{"compound": "TbNi4Au", "space_group": "F-43m", "method": "r2SCAN", "E_above_hull [meV/atom]": 27, "DOS(EF) [per eV per atom]": 0.81, "unrenormalised electronic heat capacity coefficient [mJ/(mol K²)]": 11.46, "mass per unit volume [g/cm³]": 11.82, "total mag. moment w/o 4f contribution [μB per formula unit]": 1.39, "spin-orbit-corrected formation energy per atom [eV/atom]": -0.363}
{"compound": "ordered ZrSI0.5Br0.5", "space_group": "Pmm2", "method": "r2SCAN+rVV10", "E_above_hull [meV/atom]": 2, "atomization energy per atom [eV/atom]": 5.16, "DOS(EF) [per eV per atom]": 0.36, "unrenormalised electronic heat capacity coefficient [mJ/(mol K²)]": 2.52, "mass per unit volume [g/cm³]": 4.82, "spin-orbit-corrected formation energy per atom [eV/atom]": -1.649}
{"compound": "Sc2ZrCo2", "space_group": "P4/mbm", "method": "r2SCAN", "E_above_hull [meV/atom]": 153, "atomization energy per atom [eV/atom]": 4.76, "DOS(EF) [per eV per atom]": 0.79, "unrenormalised electronic heat capacity coefficient [mJ/(mol K²)]": 9.30, "mass per unit volume [g/cm³]": 5.53}
{"compound": "Al3P2As", "space_group": "Pmn21", "method": "PBEsol", "lowest zone-centre optic mode frequency (negative when imaginary) [1/cm]": 78.10, "mean coefficient of linear thermal expansion at T = 300 K [×10⁻⁶ K⁻¹]": 2.908, "mode-averaged Grüneisen parameter at T = 300 K": 0.432, "Cp (300 K) [J/(mol K)]": 126.96, "entropy at 298.15 K [J/(mol K)]": 142.44}
{"compound": "MgCoCu", "space_group": "Imma", "method": "r2SCAN", "E_above_hull [meV/atom]": 101, "atomization energy per atom [eV/atom]": 3.42, "DOS(EF) [per eV per atom]": 0.53, "unrenormalised electronic heat capacity coefficient [mJ/(mol K²)]": 3.78, "mass per unit volume [g/cm³]": 5.91}
{"compound": "NbV", "space_group": "Pm-3m", "method": "r2SCAN", "E_above_hull [meV/atom]": 77, "atomization energy per atom [eV/atom]": 5.52, "DOS(EF) [per eV per atom]": 1.57, "unrenormalised electronic heat capacity coefficient [mJ/(mol K²)]": 7.40, "mass per unit volume [g/cm³]": 7.44, "measured": "NbV (Im-3m): Sommerfeld coefficient 16.4 mJ/(mol K²)"}
{"compound": "Mn5Pd4Pt", "space_group": "Pmmm", "method": "r2SCAN", "E_above_hull [meV/atom]": 0.0, "atomization energy per atom [eV/atom]": 4.41, "DOS(EF) [per eV per atom]": 0.11, "unrenormalised electronic heat capacity coefficient [mJ/(mol K²)]": 2.5, "mass per unit volume [g/cm³]": 10.12, "spin-orbit-corrected formation energy per atom [eV/atom]": -0.585}
{"compound": "Rb5OBr", "space_group": "C2/c", "method": "r2SCAN+rVV10", "E_above_hull [meV/atom]": 78, "atomization energy per atom [eV/atom]": 2.20, "DOS(EF) [per eV per atom]": 0.34, "unrenormalised electronic heat capacity coefficient [mJ/(mol K²)]": 5.53, "mass per unit volume [g/cm³]": 2.43}
{"compound": "NbCoNiAl", "space_group": "F-43m", "method": "PBEsol+DMFT", "Sommerfeld coefficient γ [mJ/(mol K²)]": 18.496}
{"compound": "VCrFeSi", "space_group": "F-43m", "method": "PBEsol+DMFT", "Sommerfeld coefficient γ [mJ/(mol K²)]": 13.320}
{"compound": "Ba2AuZn4Ge3", "space_group": "P-4m2", "method": "r2SCAN", "E_above_hull [meV/atom]": 29, "atomization energy per atom [eV/atom]": 2.96, "DOS(EF) [per eV per atom]": 0.34, "unrenormalised electronic heat capacity coefficient [mJ/(mol K²)]": 8.0, "mass per unit volume [g/cm³]": 7.24, "spin-orbit-corrected formation energy per atom [eV/atom]": -0.455}
{"compound": "SrPtIn", "space_group": "Pnma", "method": "r2SCAN+rVV10, harmonic, at constant volume", "harmonic phonon specific heat Cph at 298 K using the r2SCAN functional [J/(mol K)]": 73.2}
{"compound": "CaYNi10", "space_group": "Pmmm", "method": "r2SCAN", "E_above_hull [meV/atom]": 0.0, "atomization energy per atom [eV/atom]": 4.58, "DOS(EF) [per eV per atom]": 0.76, "unrenormalised electronic heat capacity coefficient [mJ/(mol K²)]": 21.5, "mass per unit volume [g/cm³]": 7.44}
{"compound": "HfPd7Sb2", "space_group": "I4/mmm", "method": "r2SCAN", "E_above_hull [meV/atom]": 30, "atomization energy per atom [eV/atom]": 4.61, "DOS(EF) [per eV per atom]": 0.31, "unrenormalised electronic heat capacity coefficient [mJ/(mol K²)]": 7.2, "mass per unit volume [g/cm³]": 10.83, "spin-orbit-corrected formation energy per atom [eV/atom]": -0.585}
{"compound": "Ti2CuN", "space_group": "P63/mmc", "method": "r2SCAN, harmonic, at constant volume", "harmonic phonon specific heat Cph at 298 K using the r2SCAN functional [J/(mol K)]": 81.6}
{"compound": "Pd4S", "space_group": "P-421c", "method": "PBEsol+DMFT", "Sommerfeld coefficient γ [mJ/(mol K²)]": 6.330}